First-principles data

Formula, Space group, System, Theory, Remark, Result, experiment
C10Br22, P-1, -, r2SCAN+D3(BJ), -, largest C–ligand distance in the first coordination shell 1.599 angstrom, -
potassium magnesium vanadium oxide K2MgV2O7, P4_2/mnm, -, r²SCAN, -, phonon cut-off frequency ν_max 1002 cm-1; phonon band centre 366 cm-1; Debye temperature from the mean phonon frequency 702 K; largest frequency gap in the phonon band structure 212 cm-1; zero-point vibrational energy 68.1 meV atom⁻¹; specific heat at constant volume at 298 K 0.712 kJ/(kg K), -
Sc4Hf3O12, P-1, -, r²SCAN, -, theoretical smallest direct gap 4.85 eV; theoretical band gap including spin-orbit coupling 4.77 eV, -
C15H11N5O, P-1, -, r2SCAN+rVV10, -, energy above the convex hull 336 meV atom⁻¹; energy of cohesion 5.17 eV per atom; mass density 1.51 g/cm3, -
Sr3Zn3SeTeS4, C2, -, DSH, -, theoretical Eg 2.42 eV, -
Ga2SbSe4, P4/nnc, Se vacancy, r2SCAN+rVV10 with HSE06 band edges, -, no. of unpaired electrons for defect charge +2 0.00; no. of unpaired electrons for defect charge 0 0.00; no. of unpaired electrons for defect charge -2 0.00; no. of unpaired electrons for defect charge -3 1, -
C12H10Cl2N2S2, P2_1/c, -, HSE, -, theoretical smallest direct gap 3.82 eV; theoretical band gap including spin-orbit coupling 3.57 eV, -
Au-Ta-Al compound Au2TaAl, P4mm, -, r²SCAN, -, size of the Al NMR quadrupolar coupling CQ 2.64 MHz; highest-frequency Al NQR line 0.791 MHz, -
HfZrSbAs, P6_3mc, "Ta incorporated on the Zr sublattice, 1 out of 8", r²SCAN, -, density of electronic states g(E) within roughly 0.4 eV on either side of the Fermi level 0.290 states/eV per atom, -
Ti-Nb-Pd compound Ti2NbPd, P4/mmm, -, r²SCAN, -, CIELAB lightness L* 82; a* coordinate in CIELAB color space -1; b* 10; C* (CIELAB color) 10, -
C14 HfFe2, -, -, r²SCAN, -, saturation magnetization 0.98 T; P(EF) 15 %, "HfFe2 (MgCu2 type, Fd-3m): saturation moment per atom = 0.973 μB"
TbTiGe, I4/mmm, -, r²SCAN, -, local magnetic moment on Tb excluding 4f moments 0.22 μ_B; local magnetic moment on Ti excluding 4f moments 1.02 μ_B; local magnetic moment on Ge excluding 4f moments -0.08 μ_B, -
AgInSiS4, I-4, -, r²SCAN, signs depend on the cell's orientation, ionic contribution to the electro-optic coefficient r41 2.58 pm/V; ionic contribution to the electro-optic coefficient r63 1.49 pm/V; ionic contribution to the electro-optic coefficient r13 0.12 pm/V; ionic contribution to the electro-optic coefficient r51 0.32 pm/V, -
NH4I, Imm2, -, r²SCAN, doubtful: two programs disagree under PBEsol, unit-cell parameter c 5.050 angstrom, -
Pt-Ni-Zn compound Pt3NiZn, Cmcm, spin-paired calculation, optPBE-vdW, doubtful: it includes the strain energy of another functional's geometry, energy with respect to the ferromagnetically initialized state 45.07 meV per Ni atom, -
cubic NbC, -, "S incorporated on the C sublattice, 1 out of 27", MS-B86bl, -, density of electronic states g(E) within roughly 0.4 eV on either side of the Fermi level 0.364 states/eV per atom, -
TbAsSe, Pnma, T = 300 K, r²SCAN, "metallic, and in good metals electrons carry most of the heat; the lattice part leaves out scattering by electrons, so may be too high", phononic part of the thermal conductivity 5.9 W m-1 K-1; isotopically pure κph 6.0 W m-1 K-1; phonon thermal conductivity for a grain size of 100 nm 4.5 W m-1 K-1; phonon thermal diffusivity 3.3 mm²/s; isochoric volumetric heat capacity 1.77 MJ/(m³ K); specific-heat-weighted anharmonic phonon linewidth in percent of frequency 0.71, -
CuCr3(PO4)4, Pm, T = 300 K, r2SCAN+U, -, 50% quantile of the κL-weighted phonon frequency distribution for a 100 nm grain size 99 cm-1; 90% quantile of the κL-weighted phonon frequency distribution for a 100 nm grain size 197 cm-1, -
calcium aluminum telluride CaAl4Te7, Pmn2_1, -, r2SCAN+rVV10, -, C44 7.0 GPa; C55 12.5 GPa; C66 10.9 GPa, -
hafnium zirconium titanium oxide Hf2Zr5Ti2O9, P31m, -, r2SCAN+U, -, average volume per atom 12.3 Å³/atom, -
Mn-Ni-Al compound Mn3NiAl4, P4/mmm, -, r2SCAN with spin–orbit coupling, -, orbital moment μL of Ni for spins parallel to the c axis 0.002 μ_B; orbital moment per Ni atom (M ∥ a) 0.000 μ_B, -
HgZnSeS, R3m, holes, r2SCAN with spin–orbit coupling, "The undoped crystal's own electrons and holes change the coefficient by 10 μV/K or more up to 10¹⁸ per cm³ at 600 K and up to 10¹⁹ at 900 K, and the second set's often at heavier doping and lower temperature too. Those values hang on the gap, and on giving electrons and holes the same relaxation time. r2SCAN usually makes a gap too narrow. HSE06 gives these bands a gap of 1.18 eV", peak τ-scaled power factor σS²/τ at 300 K under the constraint abs(S) ≥ 100 μV K⁻¹ 9.9 ×10¹⁰ W/(m K² s), -
GaPSeS3, P1, Se self-interstitial, r2SCAN with HSE06 band edges, further charges may be stable, "ZPL energy for electron capture by the +2 charge state 2.36 eV; relaxation energy for electron capture in charge state +2 1.07 eV; mean energy of the phonons coupled to electron capture by a center of charge +2 21 meV; classical NMP barrier (e⁻ capture, initial charge state +2) 0.39 eV; Eem (radiative e⁻ capture, initial charge +2) 1.29 eV; luminescence band width at 300 K for capture of an electron by the defect with charge +2 0.57 eV", -
barium strontium fluoride BaSr3F8, Pm-3m, "S incorporated on the F sublattice, under the most favorable growth conditions for the defect", r2SCAN with HSE06 band edges, further charges may be stable, "E_f(q = +3, EF = E_VBM) -5.05 eV; E_f(q = +2, EF = E_VBM) -2.83 eV; E_f(q = 0, EF = E_VBM) 3.14 eV; E_f(q = -1, EF = E_VBM) 7.93 eV", -
Ti7TaN8, Fm-3m, -, r²SCAN, -, DOS(EF) 0.39 per eV per atom, -
Ti6GaP2, P-62m, -, r²SCAN, -, avg. Bader charge (Ti) 1.03 e; avg. Bader charge (Ga) -2.05 e; avg. Bader charge (P) -2.07 e, -
actinium indium plutonium oxide AcInPuO6, P-31c, -, r2SCAN shifted to the HSE06 gap, -, theoretical absorption edge offset above Eg 0.02 eV; energy at which direct absorption first reaches 10 per micrometre 3.61 eV; absorption coefficient at 589 nm from direct transitions 0.00 per μm; maximum theoretical PV efficiency for a 0.5-micrometer-thick absorber (direct absorption only) 6.8 %, -
Al5P4As, Imm2, pressurized to 8 GPa, PBEsol+D3(BJ), -, average volume per atom 19.0 Å³/atom, -
Sr2Au5Ge, I4mm, -, r²SCAN, -, avg. Bader charge (Sr) 1.49 e; avg. Bader charge (Au) -0.69 e; avg. Bader charge (Ge) 0.45 e, -
zincblende BeS, F-43m, -1% isotropic strain within the (110) plane, GLLB-SC, -, theoretical Eg 4.82 eV, unstrained BeS (F-43m): band gap = 5.5 eV
Cu-Pt-Al compound Cu2PtAl, I-4m2, -, r²SCAN, -, unscreened plasma energy of the conduction electrons 7.13 eV; smallest principal value of unscreened ħω_p 6.32 eV; lowest plasmon frequency 18.17 eV; localised surface plasmon Q factor (−ε1/ε2) for 633 nm light 0.86; absorptance averaged over the solar spectrum in the opaque limit 30 %; light transmittance τv of a 10 nm layer 36 %, -
magnesium yttrium sulfide MgY3S, Pm-3m, -, LDA, -, lowest ω_opt(Γ) (< 0 if imaginary) 96.69 cm-1, -